Computed values

## HfCu₄Sn (space group F4̄3m, no. 216)
r2SCAN meta-GGA results
5p orbital population per Sn atom (occupied states): 3.2
mean energy of the filled tin 5p states measured from the Fermi level: -4.30 eV

## La₃Au₄Zn₂ (space group C2/m, no. 12)
r2SCAN meta-GGA results
5d orbital population per La atom (occupied states): 2.4
mean energy of the filled lanthanum 5d states measured from the Fermi level: -2.48 eV
4f orbital population per La atom (occupied states): 0.2
mean energy of the filled lanthanum 4f states measured from the Fermi level: -1.99 eV
5d orbital population per Au atom (occupied states): 9.6
mean energy of the filled gold 5d states measured from the Fermi level: -4.87 eV

## Zr₂ZnAs (space group Amm2, no. 38)
r2SCAN meta-GGA results
4d orbital population per Zr atom (occupied states): 3.3
mean energy of the filled zirconium 4d states measured from the Fermi level: -1.98 eV
3d orbital population per Zn atom (occupied states): 9.9
mean energy of the filled zinc 3d states measured from the Fermi level: -7.61 eV
4s orbital population per As atom (occupied states): 1.5
mean energy of the filled arsenic 4s states measured from the Fermi level: -12.34 eV

## GdFeSi (space group P4/nmm, no. 129)
r2SCAN meta-GGA results
3p orbital population per Si atom (occupied states): 3.1
mean energy of the filled silicon 3p states measured from the Fermi level: -2.89 eV